DFT results

Q: What does GFN1-xTB (tight binding) give for SiSn (space group R3m, rhombohedral)?
A: The cell volume (hexagonal axes) is 824.0 Å³ and the number of formula units Z is 15.